Calculated properties

[PET-OMAD-S (machine-learned potential)] LiSbTe₂ (No. 166): min. optical phonon freq. at Γ (imag. as negative) = 51.87 1/cm, direction-averaged CLTE at 300 K = 32.81 ×10⁻⁶ K⁻¹, basal-plane linear expansion coefficient α_⊥ at 300 K = 37.46 ×10⁻⁶ K⁻¹, c-axis coefficient of thermal expansion (CTE) at 300 K = 23.51 ×10⁻⁶ K⁻¹, thermodynamic Grüneisen parameter γ_th at 300 K = 1.998, heat capacity C_p at 300 K = 102.36 J/(mol K)
[PBEsol, quasi-harmonic to first order, at constant pressure, with the electrons' part, if any] Ga₅Au₆Ca₃ (No. 71): isobaric heat capacity C_p at 300 K (PBEsol) = 356 J/(mol K)